Simulation summary

* Ta4Nb3Mo4 (C2/m): DFT (r2SCAN) states at the Fermi level per eV per atom of its element (Ta 5d) 0.82, states at the Fermi level per eV per atom of its element (Nb 4d) 0.81, states at the Fermi level per eV per atom of its element (Mo 4d) 0.52
* Au2GeMg (#11): DFT (r2SCAN) states at the Fermi level per eV per atom of its element (Au 5d) 0.085, states at the Fermi level per eV per atom of its element (Ge 4s) 0.067, states at the Fermi level per eV per atom of its element (Ge 4p) 0.56
* SrGaSb (Pnma): r2SCAN+rVV10 states at the Fermi level per eV per atom of its element (Sr 4d) 0.021, states at the Fermi level per eV per atom of its element (Ga 4s) 0.042, states at the Fermi level per eV per atom of its element (Ga 4p) 0.048, states at the Fermi level per eV per atom of its element (Sb 5s) 0.001, states at the Fermi level per eV per atom of its element (Sb 5p) 0.045
* IrPdPt6 (#123): DFT (r2SCAN) states at the Fermi level per eV per atom of its element (Ir 5d) 2.03, states at the Fermi level per eV per atom of its element (Pd 4d) 0.99, states at the Fermi level per eV per atom of its element (Pt 5d) 1.32
* CoGaRhSc (#216): DFT (r2SCAN) states at the Fermi level per eV per atom of its element (Sc 3d) 0.22, states at the Fermi level per eV per atom of its element (Co 3d) 0.25, states at the Fermi level per eV per atom of its element (Rh 4d) 0.19, states at the Fermi level per eV per atom of its element (Ga 4s) 0.010, states at the Fermi level per eV per atom of its element (Ga 4p) 0.21
* AlCu8Ga2 (#12): DFT (r2SCAN) states at the Fermi level per eV per atom of its element (Cu 3d) 0.092, states at the Fermi level per eV per atom of its element (Ga 4s) 0.067, states at the Fermi level per eV per atom of its element (Ga 4p) 0.40, states at the Fermi level per eV per atom of its element (Al 3p) 0.45
* In5Ni2Zr (#139): DFT (r2SCAN) states at the Fermi level per eV per atom of its element (Zr 4d) 0.95, states at the Fermi level per eV per atom of its element (Ni 3d) 0.50, states at the Fermi level per eV per atom of its element (In 5s) 0.030, states at the Fermi level per eV per atom of its element (In 5p) 0.17
* AsLaSe (#11): r2SCAN+rVV10 states at the Fermi level per eV per atom of its element (La 5d) 0.004, states at the Fermi level per eV per atom of its element (La 4f) 0.002, states at the Fermi level per eV per atom of its element (As 4s) 0.004, states at the Fermi level per eV per atom of its element (As 4p) 0.022, states at the Fermi level per eV per atom of its element (Se 4p) 0.007